A Pr vacancy (V_Pr) in PrCsS2 (R-3m, #166) was studied in r²SCAN+rVV10 with HSE06 band edges (remark: further charges may be stable), where its N_unpaired (excluding 4f, q = +3) equals 0.00, its N_unpaired (excluding 4f, q = +1) equals 0.00, its N_unpaired (excluding 4f, q = -2) equals 1 and its N_unpaired (excluding 4f, q = -3) equals 0.00.
Mg on Er's site in KErO2 (R-3m) was studied in r²SCAN with HSE06 band edges, where its N_unpaired (excluding 4f, q = +1) equals 0.00, its N_unpaired (excluding 4f, q = 0) equals 1 and its N_unpaired (excluding 4f, q = -1) equals 0.00.
Within r²SCAN with HSE06 band edges, a Dy vacancy (V_Dy) in DyPS4 (I41/acd, #142) (at (0, 0.25, 0.38), Wyckoff 8a) (remark: further charges may be stable) is found to have a N_unpaired (excluding 4f, q = +1) of 0.00, a N_unpaired (excluding 4f, q = -1) of 0.00, a N_unpaired (excluding 4f, q = -2) of 1 and a N_unpaired (excluding 4f, q = -3) of 0.00.
Within r²SCAN with HSE06 band edges, substitutional Pr on the Ca site (Pr_Ca) in Mg2CaAs2 (P-3m1, #164) is found to have a N_unpaired (excluding 4f, q = +1) of 0.00 and a N_unpaired (excluding 4f, q = 0) of 1.
Within r²SCAN with HSE06 band edges, substitutional Sm on the Hf site (Sm_Hf) in Hf2ON2 (I4/mmm, #139) (remark: further charges may be stable) is found to have a N_unpaired (excluding 4f, q = 0) of 1 and a N_unpaired (excluding 4f, q = -1) of 0.00.